DFT results

YbIrIn5 (space group P4/mmm) was studied in DFT (r2SCAN), where its reflectance (λ = 450 nm) equals 59 %, its reflectance (λ = 550 nm) equals 56 %, its reflectance (λ = 633 nm) equals 62 % and its reflectance (λ = 650 nm) equals 62 %.
tetragonal CaAu4Zn2 (space group I4/mmm, #139) was studied in DFT (r2SCAN), where its reflectance (λ = 450 nm) equals 67 %, its reflectance (λ = 550 nm) equals 70 %, its reflectance (λ = 633 nm) equals 72 % and its reflectance (λ = 650 nm) equals 71 %.
Within DFT (r2SCAN), monoclinic W3Al2Si4 (space group C2, #5) is found to have a reflectance (λ = 450 nm) of 46 %, a reflectance (λ = 550 nm) of 47 %, a reflectance (λ = 633 nm) of 46 % and a reflectance (λ = 650 nm) of 46 %.
Within r²SCAN+rVV10, trigonal AgInSe2 (space group P3m1, #156) is found to have a reflectance (λ = 450 nm) of 30 %, a reflectance (λ = 550 nm) of 25 %, a reflectance (λ = 633 nm) of 24 % and a reflectance (λ = 650 nm) of 23 %.